Calculated properties

SnOsSc in P-62m, element: Sn | a learned potential, harmonic, on a structure that the potential relaxed and DFT didn't | first phononic band gap edge ratio from a machine-learned interatomic potential (upper/lower, 1 when there is no gap): 1 | zero-point energy from a machine-learned potential: 29.2 meV per atom | vibrational entropy at 298 K from a machine-learning potential: 103.5 J/(mol K) | MLIP-predicted mean tin phonon frequency: 150 cm^-1 | √⟨u²⟩ per Cartesian direction for Sn at T = 298 K (machine-learned force field): 0.068 angstrom
Ba4CdZnP4 in Cm | a learned potential, harmonic, on a structure that the potential relaxed and DFT didn't | first phononic band gap edge ratio from a machine-learned interatomic potential (upper/lower, 1 when there is no gap): 1.16 | zero-point energy from a machine-learned potential: 27.0 meV per atom | vibrational entropy at 298 K from a machine-learning potential: 383 J/(mol K)
Cu2BeSnTe4 in I-42m | a learned potential, harmonic, on a structure that the potential relaxed and DFT didn't | first phononic band gap edge ratio from a machine-learned interatomic potential (upper/lower, 1 when there is no gap): 2.09 | zero-point energy from a machine-learned potential: 30.0 meV per atom | vibrational entropy at 298 K from a machine-learning potential: 304.0 J/(mol K)
Mo9Co7N16 in P-3m1 | a learned potential, harmonic, on a structure that the potential relaxed and DFT didn't | first phononic band gap edge ratio from a machine-learned interatomic potential (upper/lower, 1 when there is no gap): 1.33 | zero-point energy from a machine-learned potential: 73.2 meV per atom | vibrational entropy at 298 K from a machine-learning potential: 534 J/(mol K)